GaSr6Ge [P-6]
functional: r2SCAN
unit-cell volume: 308.3 Å³
number of atoms in the cell: 8
volume per atom: 38.54 Å³

ordered In0.5Al0.5N [R3m]
functional: PBEsol
unit-cell volume (hexagonal axes, 12 atoms): 154.2 Å³